Calculated properties

According to r²SCAN, LiICl$_{6}$ [R$\bar{3}$, rhombohedral] has a unit cell volume (hexagonal axes, 24 atoms) of 610.8 Å³ and a volume per atom of 25.45 Å³. According to HISS, Ca$_{2}$La$_{4}$Sn$_{2}$CN [I4/mmm, tetragonal] has a unit cell volume (20 atoms) of 530.0 Å³ and a volume per atom of 26.50 Å³. At the r²SCAN level, LiCuGa$_{2}$O$_{4}$ [P$\bar{3}$m1, trigonal] shows a unit cell volume (8 atoms) of 78.56 Å³ and a volume per atom of 9.820 Å³. According to PBE+U, Eu3SrF4Br4 [P4mm] has a unit cell volume (Z = 1) of 271.2 Å³ and a volume per atom of 22.60 Å³. At the PBE+U level, NaSbVO$_{4}$ [P4$_{3}$22, tetragonal] shows a unit cell volume of 372.1 Å³ and a number of atoms in the cell of 28. At the r²SCAN level, Ag$_{2}$AlF$_{6}$ [P2$_{1}$/c, monoclinic] shows a unit cell volume (18 atoms) of 252.4 Å³ and a volume per atom of 14.02 Å³. At the r²SCAN level, LiAsTe$_{2}$ [Cc, monoclinic] shows a unit cell volume of 446.2 Å³, a number of atoms in the cell of 16 and a volume per atom of 27.89 Å³. At the PBEsol level, Ti$_{2}$GeSi$_{3}$ [C2, monoclinic] shows a unit cell volume (12 atoms) of 170.6 Å³. At the PET-OMAD-S (machine-learned potential) level, Ir$_{2}$GaBi [P$\bar{6}$m2, hexagonal] shows a unit cell volume (4 atoms) of 74.89 Å³ and a volume per atom of 18.72 Å³. According to r²SCAN, SrAg$_{2}$GeS$_{4}$ [I222, orthorhombic] has a unit cell volume of 361.9 Å³, a number of formula units Z of 2 and a volume per atom of 22.62 Å³. According to SCAN+rVV10, InSi3C3N [Pm] has a unit cell volume of 90.39 Å³ and a number of formula units Z of 1. At the r²SCAN+rVV10 level, CuHg$_{2}$GaTe$_{4}$ [I$\bar{4}$2m, tetragonal] shows a unit cell volume (16 atoms) of 489.8 Å³. According to PBE, potarite (PdHg) [P4/mmm] has a unit cell volume (Z = 1) of 36.27 Å³. At the BLYP level, Ba$_{2}$TaO$_{4}$ [I4/mmm, tetragonal] shows a unit cell volume (Z = 2) of 237.1 Å³. According to r²SCAN, Zr$_{3}$As [P6$_{3}$/mmc, hexagonal] has a unit cell volume (Z = 2) of 161.2 Å³. According to SevenNet-0 (machine-learned potential), Sr2PbZrO6 [Fm-3m] has a unit cell volume of 609.6 Å³ and a number of formula units Z of 4. According to rVV10, ZrPtSb2Br2 [Pm] has a unit cell volume of 163.4 Å³ and a number of atoms in the cell of 6. According to r²SCAN+U+rVV10, Cs$_{2}$KFeCl$_{6}$ [Fm$\bar{3}$m, cubic] has a unit cell volume of 1203 Å³ and a number of formula units Z of 4. According to r²SCAN, Fe$_{3}$Ni [P6$_{3}$/mmc, hexagonal] has a unit cell volume (8 atoms) of 94.32 Å³. According to PET-OMAD-S (machine-learned potential), In$_{3}$GaPSb$_{3}$ [Pmm2, orthorhombic] has a unit cell volume of 244.4 Å³ and a number of formula units Z of 1. According to PBEsol, Ta$_{5}$Al$_{2}$C$_{3}$ [R$\bar{3}$m, rhombohedral] has a unit cell volume (hexagonal axes) of 405.0 Å³ and a number of formula units Z of 3. At the HSE06 level, CdZrSi$_{2}$O$_{7}$ [C2, monoclinic] shows a unit cell volume of 271.9 Å³ and a number of atoms in the cell of 22. At the r²SCAN+rVV10 level, ThUTe [P4mm, tetragonal] shows a unit cell volume of 160.2 Å³ and a number of atoms in the cell of 6. At the HSE06+D3 level, CoTa2O7 [P-1] shows a unit cell volume (40 atoms) of 435.2 Å³.